First-principles data

Formula, Symmetry, Functional, Result
trigonal CN5Ti5V, "P3m1, No. 156", SevenNet-0 (machine-learned potential), conventional cell volume 115.8 Å³; number of formula units Z 1
B2 AgMg, "Pm-3m, No. 221", HSE06, unit cell volume 36.90 Å³; number of formula units Z 1; volume per atom 18.45 Å³